Simulation summary

Compound, Symmetry, Method, Remark, Result
NaC2N3, P2_1/c, r2SCAN, -, magnetic moment per formula unit 0.00 μB
orthorhombic lithium manganese(III) oxide, -, r2SCAN+U, -, total magnetic moment 0.00 μB/formula unit
LiLa2Sb4, P-4m2, r2SCAN, -, magnetic moment 0.00 μB per formula unit
Mn2TeI2, P-3m1, r2SCAN+rVV10, -, total magnetization 0.00 μB per formula unit
Rb2ZrTe3, P2_1/c, r2SCAN+rVV10, -, magnetic moment 0.00 μB per formula unit
Tc3Sb7, Im-3m, r2SCAN, the magnetic order is undecided, magnetic moment per formula unit 0.54 μB
K2Co3O5, Pmmn, r2SCAN+U, the magnetic order is undecided, net moment 0.00 μB/formula unit
Y4GeSe3, I4/mmm, r2SCAN, -, magnetic moment 0.00 μB/formula unit
La9O9(O3)(O2)4, C2/m, r2SCAN, -, total spin moment per formula unit 0.00 μB
Na2CuRhF8, P-1, r2SCAN, -, total spin moment 0.00 μB/formula unit
CaFe2Co2, I4/mmm, r2SCAN, -, magnetic moment 8.47 μB per formula unit
PbMnO2, R-3m, r2SCAN, -, net magnetic moment 0.00 μB per formula unit
KMoOsO6, P-31c, r2SCAN, doubtful; another spin order may be lower, magnetic moment 3.00 μB per formula unit
neodymium oxybromide, Cmme, r2SCAN, -, net magnetic moment 0.00 μB per formula unit
PtSnS, R3, vdW-DF3-opt2, -, total magnetic moment 0.00 μB per formula unit
Th2Cu2ZnGe, P-6m2, r2SCAN, -, total magnetic moment 0.00 μB/formula unit
ZnNiMnO4, Imma, r2SCAN, -, total magnetic moment 1.00 μB per formula unit
La4Cu6MnS10, P-1, optB88-vdW, -, net magnetic moment 5.00 μB/formula unit
cubic LaCuO3, -, PBE, -, total spin moment 0.00 μB/formula unit
BaLa2Ti2O7, I4/mmm, r2SCAN, the magnetic order is undecided, magnetic moment 0.00 μB/formula unit
YAu3O6, P-1, r2SCAN, the magnetic order is undecided, total spin moment 0.42 μB/formula unit
TaRuAs, F-43m, PBE, -, total magnetic moment 0.00 μB/formula unit
rutile VO2, P42/mnm, LDA, -, net moment 0.82 μB/formula unit
Ag2GaAlO4, Pc, r2SCAN, -, net moment 0.00 μB/formula unit